AgF₆Rb₂Tl (Fm3̄m) | PBEsol+U+SOC | theoretical band gap: 0.31 eV
Al₃B₄O₁₂Sc (R32) | HSE06 with spin-orbit coupling | theoretical band gap: 5.91 eV
Ba₂BrN₂ (C2/c), ε_[100] = -0.8%, uniaxial | N12 | theoretical band gap: 0.00 eV
SrLaAsS (R3m) | HSE06 | theoretical band gap: 1.26 eV
AsGa₃Se₃ (Cm) | HSE06 | theoretical band gap: 1.31 eV; vs observed: Ga2.25As0.75Se2.25 (alloy, sphalerite, F-43m): band gap = 1.7 eV (conductivity and Hall vs temperature)
Fr2NiVS4 (Fddd) | HSE06 | theoretical band gap: 1.91 eV
rocksalt CuO | PBEsol | theoretical band gap: 0.00 eV
IrNbRhTa (I4̄m2) | r2SCAN | theoretical band gap: 0.00 eV
LaScTa2O8 (C2), -3% biaxial strain in the (100) plane, other dimensions held | evGW0@PBEsol | theoretical band gap: 5.99 eV
B₄Ca₂Co₂Rh₃ (Fmmm) | r2SCAN | theoretical band gap: 0.00 eV
AgAuCl₆Cs₂ (I4/mmm) | HSE06 | theoretical band gap: 1.02 eV
Cu₂FeIr (P4mm) | HSE06 (remark: not the ground state) | theoretical band gap: 0.00 eV
Au₂Se₂Te (C2/m) | r²SCAN+rVV10 | theoretical band gap: 0.00 eV
Li₂O₃Sn(100) surface (Cmc2₁), 15.1 Å thick layer | HSE06@PBE | theoretical band gap: 3.85 eV
BrPPbSr (R3m) | HSE06 | theoretical band gap: 1.97 eV
Bi₆SeSn₃Te₁₁ (Cm) | rev-vdW-DF2 | theoretical band gap: 0.38 eV
Cu₂GaTi (P6₃/mmc) | HSE06 | theoretical band gap: 0.00 eV
P₃PbSbSn₂Zn (P1), (100) biaxial strain, ε = -1% | HSE06 | theoretical band gap: 0.50 eV
MoW₃ (Immm), (010) biaxial strain, ε = -1% | HSE06 | theoretical band gap: 0.00 eV
AgNb₂Se₄ (Cmce) | HSE06 | theoretical band gap: 0.43 eV
KCaF3 (Pm-3m) | HSE06 | theoretical band gap: 8.37 eV; vs observed: KCaF3 (Pnma): band gap = 10.86 eV
CdMgPbS₄Sn (I4̄) | CAM-B3LYP | theoretical band gap: 3.99 eV
Cs₂Ni₂RhS₄ (Fmmm) | HSE06 | theoretical band gap: 1.37 eV
AuMgZr₂ (P4mm) | r2SCAN | theoretical band gap: 0.00 eV